At the r2SCAN meta-GGA level, a neutral Fe vacancy (site 1 of 4) in Fe15Co [Pm-3m] (32-atom cell, Co-rich) (remark: doubtful: it includes the strain energy of another functional's geometry) shows a formation enthalpy of 2.02 eV.
According to r2SCAN+rVV10, Cu2HgI5 [P1] has a magnetic moment of 0.00 μB per atom.
At the r2SCAN+rVV10 level, a film of MgGeP2(110) on CdSiAs2(110), coincidence cell 2 (remark: this method missed its lab check) shows a valence band discontinuity ΔE_v (positive if higher in the film) of -0.41 eV and a conduction band discontinuity ΔE_c (positive if higher in the film) of 0.16 eV.
According to OFR2, the (001) facet of IrNi2 [I4/mmm] (10.3 Å film) has a surface energy σ of 2.38 J/m².
At the r2SCAN meta-GGA level, CaLa2Ga6 [P6/mmm] shows an electronic density of states at the Fermi level N(E_F) of 0.46 per eV per atom.
At the r2SCAN meta-GGA level, beta-PrZnPO [R-3m] shows a V/N of 18.1 A^3/atom.
According to r2SCAN+rVV10, Ba6S5I [C2/m] has a ΔE_f of -2.31 eV atom⁻¹.
According to HSE06 hybrid DFT, BaMnWO6 [P312] (+2% uniaxial strain along [11-20], other dimensions held) has a maximum local spin moment of 2.792 μ_B, a strain energy E_s of 3.922 meV atom⁻¹ and a uniaxial normal stress (compression negative) of 4.330 GPa.
According to r2SCAN meta-GGA, Sr2ScPaO6 [P21/c] has an average Sr Bader charge of 1.61 e, an average Sc Bader charge of 2.11 e, an average Pa Bader charge of 2.87 e and an average O Bader charge of -1.37 e.
At the r2SCAN meta-GGA level, Ce2CoTiS5 [Cmc21] shows a valence band effective density of states N_v at 300 K of 2.7e+19 cm^-3, a splitting between the top valence band and the next same-spin band of 0.03 eV and an energy spacing ΔE between the α- and β-spin valence-band tops of 0.04 eV.
At the GGA-PBEsol level, Sn4Pb2STe5 [P3m1] (remark: doubtful: the gap is so narrow that the bands may be crossed or inverted) shows a computed VBM–CBM gap of 0.03 eV.
According to r2SCAN meta-GGA, Ag2Au2In [C2/c] has a modulus of rigidity of 22 GPa and a Young's modulus of elasticity of 62 GPa.